Simulation summary

formula, symmetry, functional, incompressibility [GPa]
Sr₂CuPdO₄, P4/mmm, r²SCAN, 124
Li₈Sr₃Ca₃Si₄N₁₂, P2, r²SCAN, 102